DFT results

| Crystal | Functional | Valence band offset (Si3Ge relative to HfSiO4) [eV] | Conduction band offset (Si3Ge relative to HfSiO4) [eV] |
|---|---|---|---|
| tetragonal Si3Ge (112) [diamond structure (110)]/zircon-type HfSiO4 (101) heterojunction | r2SCAN+rVV10 with HSE06 band edges | 3.14 | -3.32 |